First-principles data

crystal & space group & system & functional & photon energy of the first bright exciton (counted from HSE06's gap) [eV] \\
\hline
Si3As4O12 & C2 & gap: HSE06 & the Bethe-Salpeter equation (on r2SCAN's bands, from HSE06's gap) & 3.76 \\